F on O's site next to Sn on Zn's site in wurtzite ZnO (P63mc) was studied in DFT-HSE06, where its metastable (3+/2+) level relative to the valence band maximum equals 1.87 eV, its metastable (3+/2+) level's depth below the conduction band minimum equals 0.66 eV, its metastable (2+/+) level relative to the valence band maximum equals 0.98 eV and its metastable (2+/+) level's depth below the conduction band minimum equals 1.55 eV. Within DFT-HSE06, a phosphorus substitutional on tellurium neighboring a tellurium vacancy in zinc-blende CdTe (remark: the host may rearrange around P_Te–v_Te(-1)) is found to have a metastable (0/−) level relative to the valence band maximum of 0.85 eV and a metastable (0/−) level's depth below the conduction band minimum of 0.66 eV.